Computed values

According to r2SCAN, V3Zn (space group Pm-3n, #223) has a net magnetic moment of 0.00 μB/formula unit. According to HSE06, LaLuSe3 (space group Cmcm) has a total spin moment per formula unit of 0.00 μB. According to HSE06+D3, Ge3TeSe2 (space group P3m1, #156) has a net moment per formula unit of 0.00 μB. At the r2SCAN+rVV10 level, Sr2SnS4 (space group Ama2, #40) shows a total spin moment per formula unit of 0.00 μB.